Computed values

- AmCu2Sr2TlO7 (space group Pmm2, no. 25): r2SCAN unit cell volume 176.9 Å³, number of atoms in the cell 13